At the DFT-r2SCAN level, CuMnCr4Se8 [#216] (at 300 K) shows a median phonon mean free path for heat conduction of 120 nm, a median heat-carrier speed of 2.2 km s⁻¹ and a median τ of heat-carrying phonons of 34 ps.
According to BEEF-vdW, C14 LaOs2 has a lattice parameter along the a axis of 5.394 Å and a unit-cell parameter c of 9.312 Å. Experiment gives it a = 5.419, c = 9.083 Å (MgZn2 type (C14)).
At the DFT-r2SCAN level, MgGeTeO6 [P-31c] (at 600 K) shows a κ_ph ∥ a of 6.8 W/(m·K), a b-direction phonon thermal conductivity k_ph of 6.8 W/(m·K) and a LTC along the c-axis of 3.1 W/(m·K).
At the DFT-r2SCAN level, Sc3Hf5P8 [R-3m] shows an avg. Bader vol. (Sc) of 10.4 Å3, an avg. Bader vol. (Hf) of 13.2 Å3 and an avg. Bader vol. (P) of 24.0 Å3.
According to DFT-r2SCAN, Sc3Pt2Ga3 [P-62m] has a formation energy from the elements of -0.95 eV per atom.
According to DFT-r2SCAN, K2La2Ti3O10 [#139] has a formation energy from the elements of -3.32 eV per atom.
At the DFT-r2SCAN level, Sc6AlTe2 [#189] shows a cell volume per atom of 22.9 Å³/atom.
According to DFT-r2SCAN, CsH2PO4 [P21] has a ΔE_hull of 0.0 meV per atom, a cohesive energy of 4.48 eV per atom and a ρ_calc of 3.25 g/cm^3. As measured, CsH2PO4 (monoclinic, P21/m) has a density of 3.2 g/cm³.
According to DFT-HSE06, ordered Ti0.5Hf0.5CuGe2 [#99] (on the lattice of TiTaCu2Ge4) has a theoretical VBM–CBM gap of 0.00 eV.
According to r²SCAN+rVV10, Sm(NH2SO3)3·2H2O [P-1] (remark: 4f levels left out) has a first-order pressure coefficient of the electronic gap of 107 meV/GPa, a theoretical dE_g/d ln V of -3.01 eV, a theoretical slope of the minimum direct gap vs. ln(V/V_0) of -2.75 eV and a bulk modulus B of 28.2 GPa.
At the r²SCAN+rVV10 level, zirconium ditelluride [#186] shows an EFG V_zz (Zr) of -4.28 ×10²¹ V/m², a η of the EFG at Zr of 0.00, a magnitude of C_Q(Zr) of 18.2 MHz and a highest Zr NQR frequency of 5.47 MHz.
At the MACE-MPA-0 (machine-learned potential) level, BaAu2Si [#160] shows a lowest Γ-point phonon frequency excluding acoustic modes (imaginary reported as negative) of 63.48 1/cm.
According to DFT-r2SCAN, Ca2Ag6Sn [#12] has an avg. Bader vol. (Ca) of 15.1 Å3, an avg. Bader vol. (Ag) of 22.7 Å3 and an avg. Bader vol. (Sn) of 28.9 Å3.
At the EAM (force field) level, CoCuPd8 [#65] shows a cell volume per atom of 14.2 Å³/atom.
According to r²SCAN+rVV10 with HSE06 band edges, substitutional Sb on the Sn site (Sb_{Sn}) in CaCdSn2Se4 [#10] (site 1g at 0.5 0 0.5, in the growth that favours it most) has a defect formation energy at mid-gap of 0.23 eV.
At the r²SCAN+rVV10 level, hauerite (manganese disulfide) [#205] shows a net spin moment of 0.00 μB/atom.
According to DFT-HSE06, an O-site vacancy (V_{O}) in strontium metaborate [#60] (site 8d at 0.09 0.24 0.59) has a charge-state transition level (+2/0) referenced to the VBM of 3.66 eV, a charge-state transition level (+2/0) under the CBM of 3.17 eV, a charge-state transition level (0/-1) referenced to the VBM of 6.68 eV and a charge-state transition level (0/-1) under the CBM of 0.15 eV.
According to GW (G0W0 from HSE06), Cu2ZnSnTeSe3 [#8] has a Z(VBM) of 0.73 and a quasi-particle pole strength at the conduction band bottom of 0.76.
At the DFT-PBEsol level, SrLaAuSTe2 [#63] (-0.8% biaxial strain in the (001) plane) shows a lowest Γ-point phonon frequency excluding acoustic modes (imaginary reported as negative) of 32.78 1/cm.
According to HSE06 with spin–orbit coupling, valence-band holes in double perovskite Ba2ZnMoO6 has a Seebeck coefficient S at T = 900 K and doping concentration 1e+18 cm⁻³ of 890 μV K⁻¹, a Seebeck coefficient S at T = 900 K and doping concentration 1e+19 cm⁻³ of 692 μV K⁻¹, a Seebeck coefficient S at T = 900 K and doping concentration 1e+20 cm⁻³ of 493 μV K⁻¹ and a Seebeck coefficient S at T = 900 K and doping concentration 1e+21 cm⁻³ of 295 μV K⁻¹.
At the DFT-r2SCAN level, Sr3Ca2Rh2 [C2/m] (remark: metallic, and in good metals electrons carry most of the heat) shows a B/G ratio of 1.98, a longitudinal speed of sound of 3.32 km s⁻¹, a transverse sound velocity of 1.82 km s⁻¹, an average acoustic velocity of 2.03 km s⁻¹, a Debye temperature (Θ_D) of 190 K and a minimum phonon thermal conductivity of 0.38 W/(m·K).
According to DFT-r2SCAN, Ca2Cu2Si3 [#63] has an elastic constant C44 of 53.2 GPa, an elastic constant C55 of 61.3 GPa and an elastic constant C66 of 49.8 GPa.
At the r²SCAN+rVV10 level, a film of ZrTe3(001) on FeS2(100) (remark: this method failed a lab check: work of separation) shows an interface separation energy of 0.49 J/m².
According to DFT-r2SCAN, NaTiSe2 [#166] has an elastic constant C11 of 107 GPa, an elastic constant C12 of 26.1 GPa, an elastic constant C13 of 28.9 GPa, an elastic constant C33 of 85.1 GPa, an elastic constant C44 of 32.0 GPa and an elastic constant C14 of 10.8 GPa.